We ran HSE06 hybrid DFT on AuSn (space group Pnma, no. 62) and found that its unit cell volume (Z = 4) is 174.1 Å³.

When ordered Ta0.5Nb0.5Co3 (space group P4/mmm, no. 123) is calculated with r2SCAN meta-GGA, the unit cell volume (8 atoms) is 93.41 Å³.

We ran r2SCAN meta-GGA on Cd2Zn3O5 (space group P3m1, no. 156) and found that its unit cell volume is 987.2 Å³ and its number of formula units Z is 8.

When SrC2N2O2 (space group C2/c, no. 15) is calculated with SevenNet-l3i5 (machine-learned potential), the unit cell volume (28 atoms) is 431.4 Å³.

When InB3P2Sb2 (space group C2, no. 5) is calculated with revPBE0, the unit cell volume (16 atoms) is 283.6 Å³.

When Al3As2Sb (space group P3m1) is calculated with DFT-LDA, the unit cell volume (12 atoms) is 291.4 Å³.

When Mg2Ir2P (space group P4/mbm, no. 127) is calculated with HSE06 hybrid DFT, the unit cell volume is 159.3 Å³ and the number of formula units Z is 2.

When TiNiGe2Si2 (space group F222, no. 22) is calculated with SevenNet-0 (machine-learned potential), the unit cell volume (24 atoms) is 348.1 Å³.

When 3R-calcium digermanide is calculated with LAK, the unit cell volume (hexagonal axes, 9 atoms) is 222.9 Å³.

We ran DFT (PBEsol) on zinc-blende CdTe (space group F-43m) and found that its unit cell volume is 273.2 Å³ and its number of atoms in the cell is 8.

We ran TM on La3Tl3S3TeSe2 (space group Cm) and found that its unit cell volume is 741.9 Å³, its number of atoms in the cell is 24 and its volume per atom is 30.91 Å³.

We ran r2SCAN meta-GGA on PtCu2 (space group Fm-3m, no. 225) and found that its unit cell volume is 188.8 Å³ and its number of atoms in the cell is 12.

When Ag2In2GeO6 (space group C2/m) is calculated with HSE06 hybrid DFT, the unit cell volume (Z = 2) is 322.9 Å³.

We ran DFT (PBEsol) on Rh2Pt3 (space group I4/mmm) and found that its unit cell volume (10 atoms) is 144.1 Å³ and its volume per atom is 14.41 Å³.

When 3R-MoSSe (space group R3m, no. 160) is calculated with vdW-DF-C09, the unit cell volume (hexagonal axes, 9 atoms) is 167.0 Å³.

When HfWTi2Si4 (space group Pm, no. 6) is calculated with r2SCAN meta-GGA, the unit cell volume is 119.9 Å³, the number of atoms in the cell is 8 and the volume per atom is 14.99 Å³.

When La2CrO6 (space group C2/c, no. 15) is calculated with r2SCAN meta-GGA, the unit cell volume is 513.0 Å³, the number of atoms in the cell is 36 and the volume per atom is 14.25 Å³.

When FrLuTe2 (space group P63/mmc, no. 194) is calculated with PET-MAD-S 1.6 (machine-learned potential), the unit cell volume (8 atoms) is 310.6 Å³.

We ran r2SCAN meta-GGA on Ta4CuGe (space group P4/mcc, no. 124) and found that its unit cell volume (Z = 2) is 196.0 Å³.

We ran PET-OMAD-S (machine-learned potential) on cubic perovskite lead metastannate and found that its unit cell volume is 67.61 Å³ and its number of formula units Z is 1.

When Lu2HfC2 (space group Immm) is calculated with r2SCAN meta-GGA, the unit cell volume is 167.3 Å³ and the number of atoms in the cell is 10.

We ran r2SCAN meta-GGA on LaZnAl (space group Pnma, no. 62) and found that its unit cell volume is 276.4 Å³ and its number of formula units Z is 4.

We ran DFT (PBEsol) on Mg2LaNi9 (space group R-3m) and found that its unit cell volume (hexagonal axes) is 474.5 Å³ and its number of atoms in the cell is 36.

When Li2CdSb (space group Fm-3m, no. 225) is calculated with MACE-MPA-0 (machine-learned potential), the unit cell volume is 326.4 Å³ and the number of formula units Z is 4.

When RbIn3Se2 (space group P6/mmm) is calculated with DFT (PBE), the unit cell volume is 184.9 Å³, the number of atoms in the cell is 6 and the volume per atom is 30.81 Å³.

We ran PET-OMat-S (machine-learned potential) on HfC (space group Immm) and found that its unit cell volume is 50.09 Å³ and its number of atoms in the cell is 4.

We ran DFT (PBEsol) on MoPt3NiSi7 (space group Pmm2, no. 25) and found that its unit cell volume is 185.3 Å³ and its number of atoms in the cell is 12.

We ran DFT-LDA on NiAs-type aluminum arsenide and found that its unit cell volume is 71.23 Å³, its number of atoms in the cell is 4 and its volume per atom is 17.81 Å³.

We ran SevenNet-0 (machine-learned potential) on ordered Zr0.2Ti0.8N (space group I4/mmm, no. 139) and found that its unit cell volume (20 atoms) is 205.0 Å³.

When In3GaP4 (space group P3m1, no. 156) is calculated with DFT (PBEsol), the unit cell volume is 192.4 Å³ and the number of formula units Z is 1.

When Cd2SnPbPAs3 (space group P1, no. 1) is calculated with DFT-LDA, the unit cell volume is 215.6 Å³, the number of atoms in the cell is 8 and the volume per atom is 26.95 Å³.

We ran OFR2 on MnP-type platinum silicide and found that its unit cell volume (8 atoms) is 119.9 Å³.